LDA gives a 2D sheet of cadmium manganese chloride (CdMnCl4) (C2/m, no. 12) (2-layer stack) a cleaving energy of 0.14 J m⁻². PBE+D3(BJ) predicts that a sheet of WMoTe4 (Pmn21) (2 layers) has a cleaving energy of 0.59 J m⁻². PBE+D3(BJ) gives a 2D sheet of CdI2-type MgCl2 (1 layer thick) a cleaving energy of 0.20 J m⁻². SevenNet-l3i5+D3(BJ) (machine-learned potential) gives a sheet of Hf3ZrN4Cl4 (Cm) (1 layer) a cleaving energy of 0.33 J m⁻².